- ZnSnF₆ [P3̄1c]: r2SCAN cell volume V (16 atoms) 206.7 Å³
- Sn₃SiGe₄ [Pmm2]: PBEsol cell volume V 213.4 Å³, number of atoms in the cell 8
- Mn₂CrS₃ [Ibam]: r2SCAN cell volume V 480.2 Å³, number of atoms in the cell 24
- Na2ThF6 [P321]: r2SCAN cell volume V (Z = 1) 117.5 Å³, volume per atom 13.06 Å³
- SrCd₂As₂ [P3̄m1]: r2SCAN cell volume V (Z = 1) 129.5 Å³
- MgSnTeO₆ [P312]: MACE-MPA-0 (machine-learned potential) cell volume V (Z = 1) 110.1 Å³, volume per atom 12.24 Å³
- MgVO₃ [Cmcm]: r²SCAN+U cell volume V (20 atoms) 277.8 Å³, volume per atom 13.89 Å³
- wurtzite CdO: LDA cell volume V 61.67 Å³, number of atoms in the cell 4
- B3N2As [Cm]: rev-vdW-DF2 cell volume V 126.5 Å³, number of atoms in the cell 12
- LiSn2C4 [Amm2]: rev-vdW-DF2 cell volume V (Z = 2) 209.1 Å³
- BaCa₈As₆ [R3̄]: MACE-MPA-0 (machine-learned potential) cell volume V (hexagonal axes) 1365 Å³, number of atoms in the cell 45
- zinc-blende ScN: SevenNet-l3i5 (machine-learned potential) cell volume V 117.3 Å³, number of atoms in the cell 8, volume per atom 14.66 Å³
- PdAu₂Zn₆ [C2/m]: PET-MAD-S 1.6 (machine-learned potential) cell volume V (Z = 2) 266.2 Å³
- Pr₄Sc₃Rh₅O₁₈ [P2₁]: r2SCAN cell volume V (Z = 2) 710.4 Å³, volume per atom 11.84 Å³
- CsHgInBr₆ [P312]: MS-B86bl cell volume V 390.4 Å³, number of formula units Z 1
- RbKTlGa₂ [I4/mmm]: r2SCAN cell volume V (Z = 4) 624.2 Å³
- TbMnMo₅S₈ [P1]: r2SCAN cell volume V 275.7 Å³, number of atoms in the cell 15
- CsInTe₂ [I4̄m2]: PET-OMat-S (machine-learned potential) cell volume V (Z = 2) 335.8 Å³
- TaW₆Nb [P4/mmm]: PBEsol cell volume V 128.4 Å³, number of formula units Z 1
- TaRh₂Al [P4/mmm]: r²SCAN+rVV10 cell volume V 57.16 Å³, number of atoms in the cell 4
- CsBeBr3 [R3m]: r²SCAN+rVV10 cell volume V (hexagonal axes, 15 atoms) 493.8 Å³, volume per atom 32.92 Å³
- Ca₈CdTl₂ [C2/m]: r2SCAN cell volume V 737.2 Å³, number of formula units Z 2
- Mg₂LaYNi₄Ga₄ [C2/m]: r2SCAN cell volume V 415.9 Å³, number of atoms in the cell 24, volume per atom 17.33 Å³
- GdB₉ [P3̄m1]: r2SCAN cell volume V 209.0 Å³, number of formula units Z 2
- pyrite-type PdSe₂: PBEsol cell volume V 238.6 Å³, number of formula units Z 4, volume per atom 19.88 Å³
- buetschliite (K₂Ca(CO₃)₂): r2SCAN cell volume V (hexagonal axes) 451.4 Å³, number of atoms in the cell 33
- BaSnTe₂ [R3̄m]: PET-OMat-S (machine-learned potential) cell volume V (hexagonal axes, Z = 3) 466.6 Å³
- rock-salt NbC [Fm3̄m]: PBEsol cell volume V 88.01 Å³, number of atoms in the cell 8
- Ge₅S₂Se₃ [I4/mmm]: LDA cell volume V (20 atoms) 404.2 Å³, volume per atom 20.21 Å³
- AlB2-type YB2 [P6/mmm]: PBEsol cell volume V 35.47 Å³, number of atoms in the cell 3, volume per atom 11.82 Å³
- Mo₇Ru [Im3̄m]: PBEsol cell volume V 241.7 Å³, number of atoms in the cell 16
- YInSc₂Te₂ [P4mm]: HISS+SOC cell volume V (6 atoms) 158.8 Å³